Computed values

Compound & Symmetry & System & Method & Result \\
\hline
In3Ga3S8 & Imm2 & neutral S vacancy (site 2 of 4), 28-atom cell & HISS & density of states within about 0.4 eV of the Fermi level 0.154 states/eV per atom \\
Ba$_3$Cu$_2$O$_4$Cl$_2$ & Pmma & - & r2SCAN+U & electrons per atom (filled shells, Cl 3p) 5.8; band centre from the valence band top (filled shells, Cl 3p) -3.03 eV \\